Sn2BeCd3Se6 (space group P3m1) | HSE | unit-cell volume (12 atoms): 352.8 Å³
K2NdAcO4 (space group P2/m) | r²SCAN | cell volume V: 151.4 Å³ | number of atoms in the cell: 8
GaAlP2 (space group P-4m2) | GGA-PBE | volume of the unit cell: 84.47 Å³ | number of formula units Z: 1
RhGe2Te2Se2 (space group C2/m) | r2SCAN+rVV10 | cell volume (Z = 2): 337.0 Å³
Y2Mn2Te5 (space group Cm) | r2SCAN+rVV10 | unit cell volume (108 atoms): 3546 Å³
Pd2Pt7AuAg (space group Cm) | r²SCAN | cell volume: 342.7 Å³ | number of atoms in the cell: 22
MgZr3As (space group Pm-3m) | r²SCAN | unit-cell volume: 127.0 Å³ | number of atoms in the cell: 5
rhombohedral samarium | HSE | conventional cell volume (hexagonal axes): 317.2 Å³ | number of atoms in the cell: 9 | volume per atom: 35.25 Å³
AlGa5N6 (space group Cm) | GGA-PBE | unit cell volume (24 atoms): 277.7 Å³ | volume per atom: 11.57 Å³
Cr3Si (trichromium silicide) (space group Pm-3n) | GGA-PBEsol | unit-cell volume: 89.41 Å³ | number of formula units Z: 2
TaVO4 (space group P21/c) | GGA-PBEsol | volume of the unit cell: 130.8 Å³ | number of formula units Z: 2
Fe3Pd (space group Fm-3m) | r²SCAN | volume of the conventional unit cell (Z = 4): 206.2 Å³
Sr2PbTiO6 (space group P4/mmm) | SevenNet-0 (machine-learned potential) | volume of the conventional unit cell: 139.6 Å³ | number of formula units Z: 1 | volume per atom: 13.96 Å³
Cu2NiReTe4 (space group Fmm2) | r2SCAN+rVV10 | conventional cell volume (32 atoms): 746.9 Å³
RuIr2NiSi8 (space group Cm) | GGA-PBE | unit-cell volume: 358.9 Å³ | number of formula units Z: 2
Sc2Rh3In (space group P4/mmm) | r²SCAN | cell volume (Z = 1): 98.82 Å³
La8Cu2Zn (space group C2/m) | r²SCAN | unit-cell volume (Z = 2): 664.0 Å³
SnBr2I2 (space group C2/c) | HSE06+D3(BJ) | conventional cell volume (Z = 4): 779.0 Å³
Sc2MgZrSb4 (space group I4/mmm) | r²SCAN | cell volume V (Z = 2): 410.6 Å³
Mo5Ge3 (space group P63/mcm) | PBE+D3 | volume of the unit cell: 240.0 Å³ | number of atoms in the cell: 16
Cs3ClBr2 (space group P-3m1) | MACE-MPA-0 (machine-learned potential) | unit cell volume (Z = 1): 284.5 Å³
HfTiN2 (space group P4/mmm) | SCAN | cell volume: 42.11 Å³ | number of atoms in the cell: 4
GaSe (gallium selenide) (space group I4/mmm) | r2SCAN-L | volume of the unit cell (8 atoms): 164.9 Å³
Na4SrSI4 (space group P42/m) | r²SCAN | volume of the unit cell (40 atoms): 1292 Å³